1. Ag1 B1 C4 N4 in P-43m, No. 215: HSE06+BSE binding energy E_b of the lowest-energy direct exciton 1.861 eV, energy of the lowest optically active exciton 4.319 eV, refractive index at 589 nm including excitonic effects 1.680
2. Cu2 In1 S4 Zn1 in I-42m, No. 121: DFT-r2SCAN average Bader volume of Cu 13.6 Å³, average Bader volume of Zn 13.1 Å³, average Bader volume of In 18.3 Å³, average Bader volume of S 24.9 Å³
3. CoMn2SiO4 in Cm: r2SCAN+U specific heat capacity at constant volume c_V (T = 298 K) 0.584 J g⁻¹ K⁻¹
4. ordered Cd0.75Zn0.25Te in Amm2, No. 38, +3% [100] uniaxial strain: PBE0-1/3 lowest ω_opt(Γ) (< 0 if imaginary) 32.74 1/cm
5. TaMn2Te3 homobilayer: r2SCAN+rVV10 (remark: this method failed a lab check: work of separation) work of adhesion 0.335 J m-2
6. fcc Ag, ε_biax = +0.75% in the (110) plane: EAM (force field) ΔE vs. the undeformed cell 1.048 meV atom⁻¹, average in-plane stress (tensile positive) 1.299 GPa
7. Mn1 Rh1 Se4 in P2/m, No. 10: r2SCAN + SOC anisotropy constant K 0.25 MJ/m³
8. Ge3 Sc2 Se1 Te5 in R3m, No. 160: rVV10 lowest ω_opt(Γ) (< 0 if imaginary) 23.52 1/cm
9. a-Si0.55La0.25Ti0.2Ox: r2SCAN+rVV10 (remark: a learned potential made the glass) average Z*(La) 4.03 e, average Z*(O) -1.97 e, average Z*(Si) 3.39 e, average Z*(Ti) 4.14 e
10. O6 Pu1 Sb1 Tl1 in Cm, No. 8: DFT-HSE06 theoretical band gap 2.01 eV
11. In1 Ir1 Se3 in R-3, No. 148: r2SCAN+rVV10 zz component of the Se electric-field-gradient tensor in its principal axis system -7.25 ×10²¹ V/m², selenium electric field gradient (EFG) asymmetry parameter 0.95
12. Co1 In1 Ir1 Zr1 in F-43m, No. 216: DFT-r2SCAN shortest Co–In distance 2.78 angstrom, shortest Ir–In distance 2.78 angstrom, shortest Zr–Co distance 2.78 angstrom
13. I4 Mn1 Na1 in C2/m, No. 12: r2SCAN+U+rVV10 magnitude of the Mn quadrupole coupling constant 11.0 MHz, highest ν_NQR(Mn) 3.22 MHz
14. Al1 Ge1 S1 in R-3m, No. 166: PET-OMat-S+D3(BJ) (machine-learned potential) E_f -0.60 eV per atom
15. L-Mg2NF(001)/tetragonal BaTiO3(100): r2SCAN+rVV10 interfacial work of separation 2.72 J m-2, shortest interatomic distance across the interface 1.98 angstrom, potential step due to the interface dipole -2.27 eV
16. PdSi on top of GaAs(001): DFT-r2SCAN γ_int 0.829 J m-2